PBEsol+DMFT run on trigonal NbPt₂SSe₅ (P3m1) finished: maximum PM-phase persistent d-shell moment = 0.240 μ_B, largest instantaneous d-shell moment m_inst = 1.719 μ_B, mass enhancement factor = 1.161